compound	space group	case	theory	electronic heat capacity coefficient [mJ/(mol K²)]	experiment
Ni2SSe	P-4m2	-	PBEsol+DMFT	14.844	-
orthorhombic Al1 B1 V1	Cmcm	-	PBEsol+DMFT	5.292	-
orthorhombic Fe1 Zn5	Cmmm	lattice parameters set to FeNi5 values	PBEsol+DMFT	24.630	-
orthorhombic Cu2 Ni1 Sc3	Cmmm	-	PBEsol+DMFT	9.588	-
trigonal N1 Ti6 Y2	P-3m1	-	PBEsol+DMFT	24.714	-
hexagonal P1 Ru1 Sc1	P-62m	-	PBEsol+DMFT	2.340	-
monoclinic ordered VS0.25Se1.5Te0.25	Cm	lattice parameters set to Mo4SSe6Te values	PBEsol+DMFT	15.624	-
hexagonal Ga2 Pt4 V1 Zr1	P-6m2	m/n superlattice, m = 1, n = 1	PBEsol+DMFT	9.304	-
hexagonal cobalt monoboride (CoB)	P63/mmc	-	PBEsol+DMFT	1.162	CoB (Pnma): Sommerfeld coefficient 0.66 mJ/(mol K²)
MnP-type palladium monosilicide (PdSi)	-	-	PBEsol+DMFT	1.096	-
tetragonal Mo4 Ta1 W5	P4/mmm	+1.5% (001) biaxial strain	PBEsol+DMFT	11.52	-
Ni2SnSb	Pmmn	-	PBEsol+DMFT	6.416	-
CoIr2Si4	C2/m	-	PBEsol+DMFT	10.178	-
tetragonal Pt1 Rh2 Sc3	P4/mmm	-2% (001) biaxial strain	PBEsol+DMFT	5.616	-
monoclinic Co2 Cu5 Ni5	C2/m	lattice parameters set to Co2Pt5Ni5 values	PBEsol+DMFT	255.6	-
TiPtAu	P4/nmm	-	PBEsol+DMFT	3.111	-
TiAu	-	(100) film, about 14 Å thick	PBEsol+DMFT	12.080	-
tetragonal B2 Ga1 Mn5	I4/mcm	-	PBEsol+DMFT	158.32	-
hexagonal Ca1 Ge1 In1 Rh3	P-6m2	-	PBEsol+DMFT	8.400	-
Sc4HfZrCo6	I4/mmm	-	PBEsol+DMFT	45.37	-
orthorhombic Ni2 Ta1 Te2	Pnma	nanosheet, 1-layer slab	PBEsol+DMFT	5.930	-
tetragonal ordered Mg0.5Cd0.5CoNiIn	P-4m2	pressurized to 8 GPa	PBEsol+DMFT	6.508	-
tetragonal Si2 Ti1 Zr2	P4/mbm	(100) surface, slab thickness = 3.4 Å	PBEsol+DMFT	26.740	-
triclinic Cl1 Cu1 I1	P1	ordered, space group P1, 62% unlike pairs	PBEsol+DMFT	1.758	-
ReNi2Pd2Cu3	P4mm	-	PBEsol+DMFT	26.056	-
tetragonal N2 Ta1 Ti2 V1	P4mm	(100) biaxial strain, ε∥ = -1.5%, ε⊥ = 0	PBEsol+DMFT	9.360	-
hexagonal Pt1 Ru1	P-6m2	(11-20) surface, slab thickness = 4.1 Å	PBEsol+DMFT	14.352	-
tetragonal Al5 Cu3 Ru1	I-4m2	uniaxial strain ε = +2.4% along [100]	PBEsol+DMFT	12.501	-
tetragonal Ga1 Pb1 Ti2 Zr2	I4mm	-	PBEsol+DMFT	31.002	-
Cr2ZnC	R-3m	-	PBEsol+DMFT	12.492	-
Rh2PtSn	P4/mmm	-	PBEsol+DMFT	8.148	-
monoclinic Co3 Cu1 S4 Se4	C2/m	[010], [100] shear strain component = +4.5%	PBEsol+DMFT	10.27	-